Computed values

At the optB88-vdW level, NbPt2 (Immm) shows a unit-cell volume (Z = 2) of 97.19 Å³. According to r2SCAN+SOC, Ti3ZnAl2 (P4/mmm) has a unit-cell volume of 94.50 Å³, a number of formula units Z of 1 and a volume per atom of 15.75 Å³. At the r2SCAN level, MgSc2Te4 (Fd-3m) shows a unit-cell volume (Z = 8) of 1776 Å³ and a volume per atom of 31.71 Å³. At the PET-MAD-S 1.6 (machine-learned potential) level, CdGaSn$_{2}$ (P4/mmm) shows a unit-cell volume (Z = 1) of 94.93 Å³ and a volume per atom of 23.73 Å³. According to PET-OMat-S (machine-learned potential), CoTi (R$\bar{3}$m) has a unit-cell volume (hexagonal axes, 6 atoms) of 81.33 Å³. According to r2SCAN, CaY$_{2}$Se$_{4}$ (P2/m) has a unit-cell volume (7 atoms) of 199.1 Å³. At the r2SCAN+rVV10 level, NaIrSe$_{2}$ (P$\bar{3}$m1) shows a unit-cell volume of 80.84 Å³, a number of atoms in the cell of 4 and a volume per atom of 20.21 Å³. According to r2SCAN+rVV10, Mg$_{18}$Ni$_{8}$ZnGaSb$_{8}$Te$_{12}$ (Pm) has a unit-cell volume (Z = 1) of 1058 Å³ and a volume per atom of 22.05 Å³. At the PBEsol level, HgMn$_{3}$SeTe$_{3}$ (P3m1) (remark: not the ground state) shows a unit-cell volume of 237.9 Å³ and a number of atoms in the cell of 8. According to r2SCAN+SOC, TaMoW$_{2}$ (P2/m) has a unit-cell volume (Z = 1) of 65.03 Å³. According to PBEsol, Ce$_{2}$CoIr$_{3}$B$_{4}$C$_{2}$ (C222) has a unit-cell volume of 289.7 Å³ and a number of atoms in the cell of 24. According to PBEsol, Ga$_{5}$Al$_{3}$N$_{8}$ (P3m1) has a unit-cell volume (16 atoms) of 176.5 Å³. According to r2SCAN+D4, H2Cl2O5 (Cm) has a unit-cell volume of 246.6 Å³, a number of atoms in the cell of 18 and a volume per atom of 13.70 Å³. According to PET-OMAD-S (machine-learned potential), Si$_{3}$As$_{4}$ (P$\bar{4}$3m) has a unit-cell volume (7 atoms) of 147.9 Å³. At the MACE-MPA-0 (machine-learned potential) level, CSi$_{4}$ (C2/m) shows a unit-cell volume (20 atoms) of 318.2 Å³. According to PBEsol, InGaNSb (R3m) has a unit-cell volume (hexagonal axes, 12 atoms) of 257.2 Å³. According to r2SCAN, Mg$_{2}$Si$_{5}$N$_{8}$ (Cc) has a unit-cell volume (Z = 4) of 673.2 Å³. According to r2SCAN, K2InAsI6 (R3) has a unit-cell volume (hexagonal axes, Z = 3) of 1291 Å³. According to PBEsol, Ca$_{4}$As$_{2}$Se (P$\bar{6}$m2) has a unit-cell volume of 211.1 Å³ and a number of atoms in the cell of 7. According to PET-OMat-S (machine-learned potential), rhombohedral CrFePt₂Cd₂ intermetallic (R3m) (remark: not the ground state) has a unit-cell volume (hexagonal axes) of 370.6 Å³ and a number of atoms in the cell of 18. According to PBEsol, Pt$_{3}$Ni$_{2}$Al (Cmmm) has a unit-cell volume of 317.2 Å³ and a number of atoms in the cell of 24. According to r2SCAN+rVV10, KSrNb$_{2}$O$_{6}$ (P4/mmm) has a unit-cell volume of 128.6 Å³ and a number of atoms in the cell of 10. At the r2SCAN+rVV10 level, K$_{2}$WO(O$_{2}$)F$_{4}$ (Cmc2$_{1}$) shows a unit-cell volume of 611.6 Å³ and a number of formula units Z of 4. At the HSE06 level, Cd$_{8}$SnSi$_{3}$O$_{16}$ (C222) shows a unit-cell volume of 735.3 Å³ and a number of formula units Z of 2.